DFT results

When LaBiS₃ in No. 11 is calculated with r2SCAN+rVV10, the avg. Bader charge (La) is 1.92 e, the avg. Bader charge (Bi) is 1.38 e and the avg. Bader charge (S) is -1.10 e.
We ran r²SCAN on K₃NaMg₂F₉ in No. 164 and found that its avg. Bader charge (K) is 0.90 e, its avg. Bader charge (Na) is 0.89 e, its avg. Bader charge (Mg) is 1.79 e and its avg. Bader charge (F) is -0.80 e.